Simulation summary

r2SCAN+rVV10 run on Sn2GeSe3 (P3m1) finished: mass per unit volume = 5.91 g/cm³
r2SCAN+rVV10 with HSE06 band edges run on Rb2Pt3S4 (rubidium platinum sulfide) (Fmmm, No. 69), P_S center finished: FWHM at 300 K of the luminescence from electron capture by a centre of charge 0 = 0.31 eV
HSE06 with r2SCAN's spin-orbit shift run on vertical MoSeTe/GaS heterostructure of monolayers finished: calculated band gap of GaS = 3.30 eV, calculated band gap of MoSeTe = 1.59 eV
r2SCAN+SOC run on pyrite-type PtP2 (Pa-3, No. 205) finished: thermopower S (undoped, T = 600 K) = 662 uV/K, thermopower S (undoped, T = 900 K) = 516 uV/K